Computed values

Y₃Ru₂In (P4/mmm, no. 123), +2% biaxial strain in the (110) plane / BEEF-vdW / density of states within about 0.2 eV of the Fermi level: 0.560 states/eV per atom / energy relative to the unstrained cell: 5.818 meV/atom / mean in-plane stress, positive in tension: 2.075 GPa
Ba(OH)F (Pmn2₁, no. 31) / r2SCAN meta-GGA / mean Bader basin volume (Ba): 26.6 Å³ / mean Bader basin volume (O): 21.7 Å³ / mean Bader basin volume (H): 2.4 Å³ / mean Bader basin volume (F): 18.4 Å³